Simulation summary

r²SCAN predicts that Ba2PdPt4Sn3 (P-4m2) has a resistivity–mean free path product along the worst axis of 35.2 ×10⁻¹⁶ Ω m².
r2SCAN with HSE06 band edges gives F(Te) in Cu2CdSiTeSe3 (Cm) a (+1/0) charge transition level above the VBM of 1.36 eV and a (+1/0) charge transition level below the CBM of 0.01 eV.
GW (G₀W₀@r2SCAN) predicts that orthorhombic lanthanum tantalate has a theoretical band gap of 5.4 eV.
r²SCAN gives CrPSe (P213) a first-neighbor distance r(P–Se) of 2.30 Å and a first-neighbor distance r(Cr–P) of 2.45 Å.